Re2S3Te [Pm]; optPBE-vdW; unit cell volume (6 atoms) 125.3 Å³
Sn3Ge6Si [R3m]; MACE-MPA-0 (machine-learned potential); cell volume V (hexagonal axes, 30 atoms) 792.0 Å³; volume per atom 26.40 Å³
Ir2Y3Si4 [C2/m]; r²SCAN; unit cell volume 353.9 Å³; number of formula units Z 2
Co2NbTaSi4 [P-4m2]; OFR2; unit-cell volume 104.7 Å³; number of formula units Z 1
chalcopyrite TlCuSe2; SCAN; unit cell volume (Z = 4) 405.9 Å³
selenium (Se) [C2/m]; PBEsol+D3; volume of the unit cell (4 atoms) 103.4 Å³
AlRuFeTa [F-43m]; r²SCAN; conventional cell volume (Z = 4) 218.6 Å³; volume per atom 13.66 Å³
PtEu3Cl3 [I4_132]; r²SCAN+rVV10; volume of the unit cell 1620 Å³; number of formula units Z 8
Zr3O3N2 [P-1]; r²SCAN; conventional cell volume 227.5 Å³; number of formula units Z 2
CdMg2Cu3Sb4 [P-42m]; PBEsol; unit cell volume 239.5 Å³; number of formula units Z 1
Rb6Li2MnW6O24·12H2O [R-3m]; r²SCAN+U+rVV10; conventional cell volume (hexagonal axes, 225 atoms) 2662 Å³
Ni3CoTi4Si4 [Pm]; PBE; cell volume V 158.0 Å³; number of formula units Z 1
In2BeTe4 [I-4]; r²SCAN; conventional cell volume (14 atoms) 453.5 Å³
Zn2P2Se3S3 [R-3]; r²SCAN+rVV10; volume of the unit cell (hexagonal axes) 1273 Å³; number of formula units Z 6
SnMnF6 [P-1]; PBEsol (remark: not the ground state); cell volume (8 atoms) 122.2 Å³
Hf2InC [R-3m]; TM; cell volume (hexagonal axes) 206.7 Å³; number of atoms in the cell 12